Computed values

When TiFe2C (space group #225) is calculated with PET-OMat-S (machine-learned potential), the volume of the conventional unit cell is 156.4 Å³ and the number of atoms in the cell is 16. When RbAlGeO4 (space group #173) is calculated with MACE-MPA-0 (machine-learned potential), the volume of the conventional unit cell (14 atoms) is 234.1 Å³ and the volume per atom is 16.72 Å³. We ran r2SCAN on AgAuIn4 (space group #123) and found that its cell volume is 143.5 Å³ and its number of atoms in the cell is 6. We ran r2SCAN+rVV10 on BiBeCl5 (space group #12) and found that its cell volume is 739.5 Å³, its number of formula units Z is 4 and its volume per atom is 26.41 Å³. When Mn20Co59 (space group #82) is calculated with r2SCAN, the unit-cell volume (158 atoms) is 1831 Å³ and the volume per atom is 11.59 Å³. When SrMg3SiN4 (space group #88) is calculated with optB88-vdW, the conventional cell volume is 1819 Å³ and the number of formula units Z is 16. When Ca3Ni2Ge3 (space group Cmcm) is calculated with r2SCAN, the cell volume V (32 atoms) is 633.0 Å³ and the volume per atom is 19.78 Å³. We ran r2SCAN on double perovskite Ba2GdRuO6 and found that its unit cell volume (Z = 4) is 595.2 Å³ and its volume per atom is 14.88 Å³. When AgZr3 (space group #187) is calculated with r2SCAN, the volume of the unit cell (4 atoms) is 87.73 Å³ and the volume per atom is 21.93 Å³. We ran SevenNet-l3i5 (machine-learned potential) on CaCrIrGe2 (space group #119) and found that its conventional cell volume (Z = 2) is 184.4 Å³. When ordered Sc0.5In0.5N (space group #12) is calculated with PBE, the conventional cell volume is 197.0 Å³ and the number of atoms in the cell is 16. We ran PET-MAD-S 1.6 (machine-learned potential) on monoclinic Ga2S3 (space group Cc) and found that its unit-cell volume (Z = 4) is 438.2 Å³. When fcc Co is calculated with PBE, the unit-cell volume is 43.35 Å³ and the number of atoms in the cell is 4. When TlC8F (space group P3) is calculated with r2SCAN+rVV10, the cell volume V is 340.8 Å³ and the number of atoms in the cell is 30. We ran r2SCAN on ordered Sc0.6In0.4N (space group #71) and found that its volume of the conventional unit cell is 239.2 Å³ and its number of atoms in the cell is 20. We ran r2SCAN+rVV10 on Ba2Te3 (space group #2) and found that its cell volume is 208.4 Å³ and its number of formula units Z is 1.